First-principles data

- PdTa2Si2 (space group Immm): PET-OMat-S (machine-learned potential) unit cell volume (10 atoms) 153.6 Å³, volume per atom 15.36 Å³
- Al2CrTa3C (space group Fd-3m): r²SCAN unit cell volume (Z = 16) 1594 Å³
- Sn2Cd2S3Te (space group P4mm): SevenNet-l3i5 (machine-learned potential) unit cell volume (8 atoms) 204.2 Å³
- Sc4RhPd2In (space group R-3m): r²SCAN unit cell volume (hexagonal axes) 448.1 Å³, number of formula units Z 3
- GeZnO2 (space group R-3m): GGA-PBE unit cell volume (hexagonal axes) 142.6 Å³, number of atoms in the cell 12
- W5Re (space group Cmmm): r²SCAN unit cell volume 188.6 Å³, number of atoms in the cell 12, volume per atom 15.72 Å³
- cubic perovskite potassium nickel trifluoride: optB88-vdW unit cell volume 64.95 Å³, number of atoms in the cell 5, volume per atom 12.99 Å³
- Pb23HgO24 (space group Amm2): r²SCAN+rVV10 unit cell volume 1897 Å³, number of formula units Z 2, volume per atom 19.76 Å³
- AgSrN (space group P42/mmc): PET-MAD-S 1.6 (machine-learned potential) unit cell volume 118.4 Å³, number of formula units Z 2
- Pb2NaCsBr6 (space group P4/mmm): PBEsol+D3(BJ) unit cell volume 387.3 Å³, number of formula units Z 1, volume per atom 38.73 Å³
- SnSi7 (space group C2/m): GFN1-xTB (tight binding) unit cell volume 734.0 Å³, number of formula units Z 4
- In4AlAs3Sb2 (space group Cm): PBEsol+D3(BJ) unit cell volume 579.9 Å³, number of atoms in the cell 20
- Zr3HfGe4Si4 (space group C222): GGA-PBEsol unit cell volume 403.0 Å³, number of formula units Z 2, volume per atom 16.79 Å³
- Sn2CoMn3V2 (space group R3m): MACE-MPA-0 (machine-learned potential) unit cell volume (hexagonal axes) 332.7 Å³, number of formula units Z 3
- C14H14Cl2N2OCd (space group P-1): HSE06+D3 unit cell volume 763.8 Å³, number of formula units Z 2
- PbCo2Fe (space group Fm-3m): BEEF-vdW unit cell volume 232.7 Å³, number of formula units Z 4
- GaSc6LaN8 (space group C2/m): PET-OMAD-S (machine-learned potential) unit cell volume (32 atoms) 380.4 Å³, volume per atom 11.89 Å³
- NbTaSi2C4 (space group P3m1): LDA unit cell volume 96.29 Å³, number of atoms in the cell 8
- TaTiSi4 (space group F222): GGA-PBE unit cell volume 346.3 Å³, number of atoms in the cell 24
- RhSnF6 (space group R-3): r²SCAN unit cell volume (hexagonal axes, 24 atoms) 343.2 Å³
- MgGeN2 (magnesium germanium nitride) (space group R3m): GGA-PBE unit cell volume (hexagonal axes, 12 atoms) 148.2 Å³
- RbSbTe2 (space group R3m): PET-OMat-S (machine-learned potential) unit cell volume (hexagonal axes) 463.1 Å³, number of formula units Z 3
- Mo4S4Se3Te (space group Pm): rev-vdW-DF2 unit cell volume 236.7 Å³, number of formula units Z 1
- ZnSnSi2O6 (space group C2/c): r²SCAN unit cell volume 531.8 Å³, number of atoms in the cell 40